Calculated properties

With r²SCAN+rVV10, we obtain for Cs2NpSnS4 (P2/m) a unit cell volume (Z = 1) of 239.5 Å³ and a volume per atom of 29.94 Å³.
With r2SCAN meta-GGA, we obtain for B4PN3 (P-43m) a cell volume V (Z = 1) of 58.71 Å³ and a volume per atom of 7.338 Å³.
With MACE-MPA-0 (machine-learned potential), we obtain for CaY2Pt2Au (I4mm) a unit cell volume (Z = 4) of 537.1 Å³.
With r2SCAN meta-GGA, we obtain for Nd3ZrSb5 (P6_3/mcm) a conventional cell volume of 499.5 Å³ and a number of formula units Z of 2.
Calculations on Hf2Ti3Fe6Co2Sn3 (R-3m) with r2SCAN meta-GGA yield a cell volume V (hexagonal axes) of 699.8 Å³, a number of atoms in the cell of 48 and a volume per atom of 14.58 Å³.
With HSE06 hybrid DFT, we obtain for Cu2CdSiTeSe3 (Cm) a cell volume (Z = 2) of 384.8 Å³.
Calculations on CoOsAl2 (P4/mmm) with DFT-LDA yield a cell volume V (Z = 1) of 48.96 Å³.
With r2SCAN meta-GGA, we obtain for Zr3Zn (Pm-3m) a volume of the conventional unit cell of 81.80 Å³ and a number of atoms in the cell of 4.
Calculations on AgScIr2O6 (Pnma) with r2SCAN meta-GGA yield a volume of the unit cell (Z = 8) of 946.4 Å³.
Calculations on W2CoRh (P1) with r2SCAN meta-GGA yield a cell volume V of 165.4 Å³, a number of atoms in the cell of 12 and a volume per atom of 13.78 Å³.
Calculations on La2Ni3PdSb4 (P-4m2) with r2SCAN meta-GGA yield a conventional cell volume (Z = 1) of 208.8 Å³.
Calculations on InSe (Pnnm) with DFT (PBEsol) yield a cell volume V (8 atoms) of 204.1 Å³ and a volume per atom of 25.51 Å³.
Calculations on hcp Sr (P63/mmc) with BLYP (remark: doubtful: the pseudopotential, basis or grid may have caused an error) yield a cell volume of 102.8 Å³ and a number of atoms in the cell of 2.
Calculations on Ba2RuN2 (I4/mmm) with r2SCAN meta-GGA yield a unit cell volume of 226.7 Å³, a number of formula units Z of 2 and a volume per atom of 22.67 Å³.
Calculations on MgZnO2 (P3m1) with r2SCAN meta-GGA yield a volume of the unit cell of 47.23 Å³ and a number of formula units Z of 1.
With r2SCAN meta-GGA, we obtain for Pd7Au3 (C2/m) a volume of the conventional unit cell (20 atoms) of 314.6 Å³.
With r²SCAN+rVV10, we obtain for Pb2SnF6 (I4/mmm) a unit cell volume (18 atoms) of 301.9 Å³.
Calculations on Ru (Pm-3n) with r²SCAN-L yield a unit-cell volume of 113.6 Å³ and a number of atoms in the cell of 8.
With r2SCAN meta-GGA, we obtain for LiH2OCl (Cmcm) a unit-cell volume of 442.5 Å³ and a number of atoms in the cell of 40.
With DFT (PBEsol), we obtain for VIrRh (P6_3/mmc) a cell volume of 80.90 Å³ and a number of formula units Z of 2.
With DFT-LDA, we obtain for FeNiB2 (Amm2) a unit cell volume (Z = 2) of 60.51 Å³.
Calculations on ordered In0.875Al0.125Sb (Pmm2) with r2SCAN meta-GGA (remark: doubtful: the cell's symmetry or starting geometry may have kept it from a lower structure) yield a unit-cell volume of 440.4 Å³, a number of atoms in the cell of 16 and a volume per atom of 27.52 Å³.
With r2SCAN meta-GGA, we obtain for Ti4Mn3Al (R-3m) a unit-cell volume (hexagonal axes, Z = 3) of 372.0 Å³.
With PET-OMat-S (machine-learned potential), we obtain for Sr2CaGa2Ge2 (Immm) a cell volume (Z = 2) of 380.0 Å³.